When Ba2NI in R-3m is calculated with PET-OMAD-S (machine-learned potential), the unit cell volume (hexagonal axes, Z = 3) is 368.7 Å³ and the volume per atom is 30.72 Å³.

When 211 MAX phase Nb2AlC is calculated with B3LYP, the unit cell volume (Z = 2) is 119.2 Å³ and the volume per atom is 14.90 Å³.